Computed values

Cs2CoO2 (I4/mmm, tetragonal)
functional: PBEsol
cell volume V (Z = 2): 255.0 Å³

HfWN2 (Cm, monoclinic)
functional: rev-vdW-DF2
cell volume V (Z = 6): 261.1 Å³

RbZnAlP2 (P63mc, hexagonal)
functional: r2SCAN
cell volume V: 228.9 Å³
number of atoms in the cell: 10

ZrNb7N8 (Cmmm, orthorhombic)
functional: r2SCAN
cell volume V (Z = 2): 348.9 Å³
volume per atom: 10.90 Å³

La2CuFeO6 (R-3, rhombohedral)
functional: r2SCAN+U
cell volume V (hexagonal axes): 354.3 Å³
number of formula units Z: 3

PtCu2Al (F-43m, cubic)
functional: vdW-DF3-opt1
cell volume V (Z = 4): 208.4 Å³
volume per atom: 13.03 Å³

DyCuGe (P63mc)
functional: vdW-DF-cx
cell volume V (6 atoms): 109.4 Å³

CsKCrI4 (I-4m2, tetragonal)
functional: r2SCAN
cell volume V (14 atoms): 685.7 Å³

TaAs (tantalum arsenide) (I41md, tetragonal)
functional: r2SCAN+rVV10
cell volume V (8 atoms): 137.6 Å³

Cs4US5 (I4, tetragonal)
functional: r2SCAN+rVV10
cell volume V (20 atoms): 714.6 Å³

CdZn3O4 (Amm2, orthorhombic)
functional: PBE
cell volume V: 225.6 Å³
number of formula units Z: 2

PtSe2 (platinum diselenide) (Pa-3, cubic)
functional: PET-OMAD-S (machine-learned potential)
cell volume V (12 atoms): 231.3 Å³